| formula | symmetry | theory | remark | total spin moment [μB per formula unit] |
|---|---|---|---|---|
| Ga4Sr3O9 | #155 | r2SCAN meta-GGA | - | 0.00 |
| VInFeF6 | #5 | r2SCAN+U | - | 0.00 |
| PbMnAg2Te4 | #121 | PBEsol+SOC | another spin order may be lower | 3.97 |
| ZnAlSbSe | Pmn21 | r2SCAN+rVV10 | - | 0.00 |
| FeSi7H6 | #215 | r2SCAN meta-GGA | - | 0.00 |
| YHf2N2 | R-3m | r2SCAN meta-GGA | - | 0.00 |
| Fe7CoPdNi5 | P4mm | DFT (PBEsol) | doubtful; another spin order may be lower | 23.05 |
| SrFeGa3 | Pm-3m | r2SCAN meta-GGA | - | 0.00 |
| AuKO2 | #64 | r2SCAN meta-GGA | - | 0.00 |
| Cs2C14Te3 | #1 | r2SCAN+rVV10 | - | 0.00 |
| HfTlSe2 | #166 | r2SCAN+rVV10 | - | 0.00 |
| CsFeCl3·2H2O | Pcca | r2SCAN+U | - | 0.00 |
| Y2C3N6 | #167 | r2SCAN meta-GGA | - | 0.00 |
| Zr4Sr4O11 | #6 | r2SCAN+rVV10 | - | 0.00 |
| W9TeO30 | #11 | HSE06 hybrid DFT | - | 0.00 |
| EuHO | P4/nmm | r2SCAN+rVV10 | - | 6.0 |
| Zr3CaO | #63 | r2SCAN meta-GGA | - | 0.00 |
| Pd2RuSc6 | #189 | DFT (PBE) | - | 0.00 |
| NbInO4 | #13 | r2SCAN+rVV10 | - | 0.00 |
| Zr2CS | #166 | r2SCAN meta-GGA | - | 0.00 |
| Fe3Ta2La | #123 | r2SCAN meta-GGA | - | 1.53 |
| Co2N | #58 | DFT (PBEsol) | - | 0.00 |
| PdPS | #60 | r2SCAN+rVV10 | - | 0.00 |
| mitscherlichite (K2CuCl4·2H2O) | - | r2SCAN meta-GGA | - | 1.00 |
| MnPtSi | #216 | r2SCAN meta-GGA | - | 3.48 |
| Ag2ZnSiTe4 | I-42m | r2SCAN+rVV10 | - | 0.00 |
| GaGeBi2 | R-3m | r2SCAN+rVV10 | - | 0.00 |
| CuZn7O8 | #123 | DFT (PBEsol) | - | 0.46 |
| Bi3Ba | #221 | r2SCAN meta-GGA | - | 0.00 |
| Pb2MgCa | #225 | r2SCAN meta-GGA | - | 0.00 |
| Sn4SrBaAs4 | #164 | HSE06 hybrid DFT | - | 0.00 |
| FeBiF4 | #126 | r2SCAN meta-GGA | - | 0.00 |